Calculations on LiAu<sub>3</sub>La<sub>4</sub> (P4/mmm) with vdW-DF3-opt1 yield a density of states N(E) averaged over approximately E<sub>F</sub> ± 0.2 eV of 1.008 states/eV per atom. With DFT (r2SCAN), we obtain for Sr<sub>3</sub>SiO<sub>5</sub> (P4/ncc) (evaluated at temperature T = 300 K) a 50% quantile of the κ<sub>L</sub>-weighted phonon frequency distribution of 56 cm-1 and a 90% quantile of the κ<sub>L</sub>-weighted phonon frequency distribution of 307 cm-1. Calculations on Ni<sub>5</sub>ScAs (P4/mmm) with DFT (r2SCAN) yield an E<sub>f</sub> of -0.33 eV per atom. With r2SCAN+U, we obtain for KTl2WF6 (P21/c) an E_above_hull of 16 meV per atom and a density of 6.65 g/cm3. Calculations on Ga<sub>2</sub>CoV (P4/mmm) with DFT (r2SCAN) (remark: The state that began with all its spins parallel has moments of quite other sizes and reversed spins on V, and lies 8.3 meV per spin above this order in r2SCAN, which is far less than spins in those directions do in the model. So its spins don't follow the model, and none of these values can be relied on) yield an average spin moment m<sub>s</sub> per V site including the moments it induces of 0.48 μB and an average spin moment m<sub>s</sub> per Co site including the moments it induces of 0.67 μB. Calculations on Pt<sub>2</sub>NiMg<sub>8</sub> (C2/m) with DFT (r2SCAN) yield a calculated E<sub>gap</sub> of 0.00 eV. Calculations on the ordered Hg<sub>0.5</sub>Cd<sub>0.5</sub>Se(30-1) surface (Cm) (terminated by half a layer of HgCdSe<sub>2</sub> over HgCdSe<sub>2</sub>) with r2SCAN+rVV10 yield an average surface formation energy of 0.43 J/m2, a filled surface-state position with respect to the VB maximum of 0.31 eV and a mean direction-averaged surface stress (tensile positive) of 0.1 N/m. With DFT (r2SCAN), we obtain for NiSi<sub>3</sub>P<sub>4</sub> (I-42m) an avg. on-site spring constant k of Ni of 189 N/m, an avg. on-site spring constant k of Si of 229 N/m and an avg. on-site spring constant k of P of 235 N/m. Calculations on Ca2Ta2O7 (C2) with PBE+D3 yield an ε<sub>∞</sub> of 4.66. Calculations on Ga<sub>7</sub>Ti (Fm-3m) with DFT (PBEsol) yield a K<sub>0</sub> of 80 GPa. Calculations on LuGa(BO3)2 (R-3) with DFT (r2SCAN) yield an electric field gradient V<sub>zz</sub> at O of -7.02 ×10²¹ V/m², an asymmetry parameter of the electric field gradient at O of 0.77, an O quadrupolar coupling magnitude of 4.34 MHz and a highest zero-field quadrupole resonance frequency of the O nuclei of 1.19 MHz. Calculations on HfSc<sub>3</sub>N<sub>4</sub> (Cmmm) with hybrid DFT (HSE06) yield a cell volume per atom of 11.3 Å3/atom. With r2SCAN+rVV10 with HSE06 band edges, we obtain for NaMgAs(001)/WSe<sub>2</sub>(0001) a ΔE<sub>v</sub> (NaMgAs relative to WSe<sub>2</sub>) of 1.01 eV and a ΔE<sub>c</sub> (NaMgAs relative to WSe<sub>2</sub>) of 1.35 eV. Calculations on Na2AgF4 (P21/c) with r2SCAN and HSE06 yield a static k value of 5.4. With r2SCAN with HSE06 band edges, we obtain for La<sub>Sr</sub> in TiZr<sub>3</sub>Sr<sub>4</sub>O<sub>12</sub> (P-1) (2i site, fractional coordinates 0.5, 0.98, 0.74, growth regime where this defect forms most readily) (remark: further charges may be stable) a formation energy with the Fermi level at midgap of -1.38 eV. Calculations on NbTi<sub>2</sub>Y (P4/mmm) with DFT (r2SCAN) yield an interband imaginary permittivity ε″ at 0.5 eV of 68, an interband imaginary permittivity ε″ at 0.75 eV of 58, an interband imaginary permittivity ε″ at 1 eV of 48, an interband imaginary permittivity ε″ at 1.25 eV of 26, an interband imaginary permittivity ε″ at 1.5 eV of 23 and an interband imaginary permittivity ε″ at 2 eV of 20.